{"compound": "YCo2B6", "space_group": "Immm", "method": "PBE", "cell volume (Z = 2) [Å³]": 159.5}